First-principles data

Formula	Symmetry	Functional	Result
K$_3$Li$_2$AlF$_9$	P-3m1	r²SCAN	energy above hull 26 meV/atom; cohesive energy 4.28 eV/atom; states at Fermi level 0.19 per eV per atom; unenhanced Sommerfeld coefficient 6.8 mJ/(mol K²); density 3.03 g/cm³
In$_3$O$_3$N	Ima2	r²SCAN	energy above hull 63 meV/atom; cohesive energy 4.22 eV/atom; states at Fermi level 0.012 per eV per atom; unenhanced Sommerfeld coefficient 0.21 mJ/(mol K²); density 7.02 g/cm³
Mn$_2$Sb$_3$	R-3c	r²SCAN	energy above hull 118 meV/atom; cohesive energy 2.89 eV/atom; states at Fermi level 0.42 per eV per atom; unenhanced Sommerfeld coefficient 5.00 mJ/(mol K²); density 6.75 g/cm³; formation energy with spin-orbit coupling -0.070 eV/atom
Sr4Au9Ga13	P-6m2	r²SCAN	energy above hull 6 meV/atom; cohesive energy 3.41 eV/atom; states at Fermi level 0.36 per eV per atom; unenhanced Sommerfeld coefficient 21.8 mJ/(mol K²); density 9.53 g/cm³; formation energy with spin-orbit coupling -0.548 eV/atom
Y5Ni2	C2/c	r²SCAN	energy above hull 6 meV/atom; cohesive energy 4.50 eV/atom; states at Fermi level 1.12 per eV per atom; unenhanced Sommerfeld coefficient 18.48 mJ/(mol K²); density 5.20 g/cm³
BaCaGe2	Pnma	r²SCAN	energy above hull 46 meV/atom; cohesive energy 3.66 eV/atom; states at Fermi level 0.24 per eV per atom; unenhanced Sommerfeld coefficient 2.24 mJ/(mol K²); density 4.59 g/cm³
Ba$_3$Mg$_2$In$_4$	C2/m	r²SCAN	energy above hull 51 meV/atom; cohesive energy 2.59 eV/atom; states at Fermi level 0.66 per eV per atom; unenhanced Sommerfeld coefficient 14.04 mJ/(mol K²); density 4.88 g/cm³
Y3ZnAl2	P4/mmm	r²SCAN	energy above hull 15 meV/atom; cohesive energy 3.94 eV/atom; states at Fermi level 0.46 per eV per atom; unenhanced Sommerfeld coefficient 6.48 mJ/(mol K²); density 4.61 g/cm³
CaCu$_5$	R32	r²SCAN	energy above hull 265 meV/atom; cohesive energy 3.44 eV/atom; states at Fermi level 0.32 per eV per atom; unenhanced Sommerfeld coefficient 4.50 mJ/(mol K²); density 7.01 g/cm³
Nb$_3$Se$_3$S	P6$_3$/m	r²SCAN	energy above hull 0.0 meV/atom; cohesive energy 5.37 eV/atom; states at Fermi level 0.45 per eV per atom; unenhanced Sommerfeld coefficient 7.35 mJ/(mol K²); density 6.21 g/cm³
Sr$_3$Au$_2$Ga$_3$	Cmcm	r²SCAN	energy above hull 64 meV/atom; cohesive energy 3.23 eV/atom; states at Fermi level 0.73 per eV per atom; unenhanced Sommerfeld coefficient 13.84 mJ/(mol K²); density 6.67 g/cm³; formation energy with spin-orbit coupling -0.652 eV/atom
Sc$_3$Zr$_2$Sb$_3$	P6$_3$/mcm	r²SCAN	energy above hull 0.0 meV/atom; cohesive energy 4.81 eV/atom; states at Fermi level 0.52 per eV per atom; unenhanced Sommerfeld coefficient 9.76 mJ/(mol K²); density 6.20 g/cm³; formation energy with spin-orbit coupling -0.922 eV/atom
AuBa6N3	P21/m	r2SCAN+rVV10	energy above hull 39 meV/atom; cohesive energy 3.81 eV/atom; states at Fermi level 0.33 per eV per atom; unenhanced Sommerfeld coefficient 7.8 mJ/(mol K²); density 5.62 g/cm³; formation energy with spin-orbit coupling -0.645 eV/atom
Nd5CuBi3	P63/mcm	r2SCAN+rVV10	energy above hull 19 meV/atom; states at Fermi level 0.85 per eV per atom; unenhanced Sommerfeld coefficient 18.09 mJ/(mol K²); density 9.05 g/cm³; net moment without 4f moments 0.93 μB per formula unit; formation energy with spin-orbit coupling -0.840 eV/atom
La3Au3Zn	C2/m	r²SCAN	energy above hull 40 meV/atom; cohesive energy 4.15 eV/atom; states at Fermi level 0.82 per eV per atom; unenhanced Sommerfeld coefficient 13.58 mJ/(mol K²); density 9.83 g/cm³; formation energy with spin-orbit coupling -0.813 eV/atom
Ta$_4$NbRh	Cmmm	r²SCAN	energy above hull 9 meV/atom; cohesive energy 7.53 eV/atom; states at Fermi level 0.53 per eV per atom; unenhanced Sommerfeld coefficient 7.50 mJ/(mol K²); density 14.86 g/cm³; formation energy with spin-orbit coupling -0.250 eV/atom
YbSnF$_6$	R-3	r²SCAN	energy above hull 113 meV/atom; cohesive energy 4.58 eV/atom; states at Fermi level 0.47 per eV per atom; unenhanced Sommerfeld coefficient 8.80 mJ/(mol K²); density 4.61 g/cm³; formation energy with spin-orbit coupling -3.260 eV/atom
Rh$_2$HfGa	P4/mmm	r²SCAN	energy above hull 84 meV/atom; cohesive energy 5.92 eV/atom; states at Fermi level 0.36 per eV per atom; unenhanced Sommerfeld coefficient 3.36 mJ/(mol K²); density 12.29 g/cm³; formation energy with spin-orbit coupling -0.897 eV/atom
SrMn3Al9	C2/m	r²SCAN	energy above hull 31 meV/atom; cohesive energy 3.61 eV/atom; states at Fermi level 0.38 per eV per atom; unenhanced Sommerfeld coefficient 11.7 mJ/(mol K²); density 3.81 g/cm³
MgAg$_2$Au	F-43m	r²SCAN	energy above hull 61 meV/atom; cohesive energy 2.96 eV/atom; states at Fermi level 0.27 per eV per atom; unenhanced Sommerfeld coefficient 2.60 mJ/(mol K²); density 10.39 g/cm³; formation energy with spin-orbit coupling -0.246 eV/atom
Ag$_5$Sb$_3$	Cmmm	r²SCAN	energy above hull 145 meV/atom; cohesive energy 2.60 eV/atom; states at Fermi level 0.33 per eV per atom; unenhanced Sommerfeld coefficient 6.24 mJ/(mol K²); density 8.92 g/cm³; formation energy with spin-orbit coupling 0.148 eV/atom
MgAgAu$_4$Zn$_2$	R-3m	r²SCAN	energy above hull 28 meV/atom; cohesive energy 2.93 eV/atom; states at Fermi level 0.25 per eV per atom; unenhanced Sommerfeld coefficient 4.72 mJ/(mol K²); density 13.2 g/cm³; formation energy with spin-orbit coupling -0.275 eV/atom
LiPdIn$_2$	Fm-3m	r²SCAN	energy above hull 7 meV/atom; cohesive energy 3.13 eV/atom; states at Fermi level 0.25 per eV per atom; unenhanced Sommerfeld coefficient 2.32 mJ/(mol K²); density 8.10 g/cm³
InSn$_3$	P-6m2	r²SCAN	energy above hull 186 meV/atom; cohesive energy 2.86 eV/atom; states at Fermi level 0.54 per eV per atom; unenhanced Sommerfeld coefficient 5.08 mJ/(mol K²); density 7.29 g/cm³; formation energy with spin-orbit coupling 0.190 eV/atom
BaAg$_2$CrSe$_4$	I222	r2SCAN+rVV10	energy above hull 103 meV/atom; cohesive energy 3.71 eV/atom; states at Fermi level 0.15 per eV per atom; unenhanced Sommerfeld coefficient 2.88 mJ/(mol K²); density 5.80 g/cm³
Nb$_5$S$_2$	I4/mmm	r2SCAN+rVV10	energy above hull 48 meV/atom; cohesive energy 6.39 eV/atom; states at Fermi level 0.68 per eV per atom; unenhanced Sommerfeld coefficient 11.13 mJ/(mol K²); density 7.32 g/cm³
Ba$_3$Pd$_3$Au$_2$	Cmcm	r²SCAN	energy above hull 68 meV/atom; cohesive energy 3.80 eV/atom; states at Fermi level 0.43 per eV per atom; unenhanced Sommerfeld coefficient 8.08 mJ/(mol K²); density 8.20 g/cm³; formation energy with spin-orbit coupling -0.642 eV/atom
LaRhCuSn2	P4/nmm	r²SCAN	energy above hull 30 meV/atom; cohesive energy 4.60 eV/atom; states at Fermi level 0.47 per eV per atom; unenhanced Sommerfeld coefficient 5.50 mJ/(mol K²); density 8.37 g/cm³; formation energy with spin-orbit coupling -0.645 eV/atom
Cu$_{10}$Al$_3$	P6$_3$/m	r²SCAN	energy above hull 0.0 meV/atom; cohesive energy 4.01 eV/atom; states at Fermi level 0.31 per eV per atom; unenhanced Sommerfeld coefficient 9.5 mJ/(mol K²); density 7.63 g/cm³
MgGaAl	Pnma	r²SCAN	energy above hull 0.0 meV/atom; cohesive energy 2.83 eV/atom; states at Fermi level 0.28 per eV per atom; unenhanced Sommerfeld coefficient 2.01 mJ/(mol K²); density 3.66 g/cm³
Mg$_5$NiRh$_4$	P4/mmm	r²SCAN	energy above hull 16 meV/atom; cohesive energy 3.90 eV/atom; states at Fermi level 0.43 per eV per atom; unenhanced Sommerfeld coefficient 10.1 mJ/(mol K²); density 6.75 g/cm³
FeGeO	Amm2	r²SCAN	energy above hull 300 meV/atom; cohesive energy 4.46 eV/atom; states at Fermi level 0.27 per eV per atom; unenhanced Sommerfeld coefficient 1.95 mJ/(mol K²); density 6.09 g/cm³